DFT results

1. Cu2F7NaRb2 (I4/mmm): r2SCAN+U ΔE_hull 68 meV atom⁻¹, calculated density 4.25 g/cm3
2. Pm-3m SrMg(110) on P-4m2 InGaAs2(100) [zincblende (110)]: r2SCAN+rVV10 minimum distance across the interface d_min 2.89 Å, interface dipole potential -1.45 eV